Computed values

Formula  Symmetry  System  Method  Remark  Result
orthorhombic InS  Pnnm  -  Boltzmann equation in r2SCAN+rVV10  -  coherence fraction κC/(κP + κC) at 300 K from r2SCAN BTE calculations 1.68 %; anisotropy factor κ_lat(max)/κ_lat(min) at T = 300 K from the BTE with the r2SCAN meta-GGA 2.36; lattice contribution to the thermal conductivity along the least conducting axis at 300 K, calculated by solving the BTE with the r²SCAN functional 3.58 W m-1 K-1; mean relative phonon linewidth at 300 K (BTE, r2SCAN) 1.90 %; average lattice thermal conductivity at 300 K (r2SCAN+rVV10) 5.95 W m-1 K-1
Ni₃S₂ (101̄1) on top of InP (110)  -  -  r2SCAN+rVV10  -  shortest interfacial contact distance 2.24 Å; interface dipole barrier 0.00940 eV
Y2IrPt3Ga4  P-4m2  -  r2SCAN  -  mean Bader atomic volume of yttrium 15.4 Å3; mean Bader atomic volume of iridium 22.0 Å3; mean Bader atomic volume of platinum 24.8 Å3; mean Bader atomic volume of gallium 13.6 Å3
Ti₃MgN₄  I4/mmm, No. 139  -  r2SCAN  -  theoretical density 4.90 g/cm^3; energy relative to the most stable decomposition products 3 meV per atom; cohesive energy per atom 6.13 eV/atom; DOS at the Fermi level 0.31 per eV per atom
Sr₂SSe  R3̄m, No. 166  -  HSE06  -  computed direct band gap 3.690 eV
NaDySe2  R-3m  Se vacancy  r2SCAN+rVV10 with HSE06 band edges  further charges may be stable; 4f levels left out  (2+/+) charge transition level above the VBM 1.47 eV; (2+/+) charge transition level below the CBM 1.14 eV; (+/0) charge transition level above the VBM 2.29 eV; (+/0) charge transition level below the CBM 0.33 eV
NiAs-type BaO  -  -3% equibiaxial strain in (112̄0), other strain components zero  MACE-MPA-0 (machine-learned potential)  -  softest optical mode frequency at q = 0 (negative if unstable) 85.92 cm^-1
Ga₈Rh₃Tb₃  Immm, No. 71  -  r2SCAN  -  number of electrons in occupied 5d states per Tb atom 2.1; Tb 5d-band center vs. EF (occupied states) -2.63 eV; number of electrons in occupied 4d states per Rh atom 8.3; Rh 4d-band center vs. EF (occupied states) -2.59 eV; number of electrons in occupied 4s states per Ga atom 1.0; Ga 4s-band center vs. EF (occupied states) -6.93 eV